Simulation summary

At the r2SCAN+D4 level, NH$_4$PBr$_4$ (space group P$\bar{1}$) shows a unit-cell volume (20 atoms) of 426.2 Å³.
According to r²SCAN, Rb2NaTcF6 (space group I4/mmm) has a unit-cell volume of 312.0 Å³ and a number of formula units Z of 2.
According to r²SCAN, Pd$_{14}$PtBi (space group Amm2) has a unit-cell volume (32 atoms) of 497.0 Å³.
At the MACE-MPA-0 (machine-learned potential) level, YFe$_2$B$_2$ (space group I4/mmm) shows a unit-cell volume (10 atoms) of 124.2 Å³.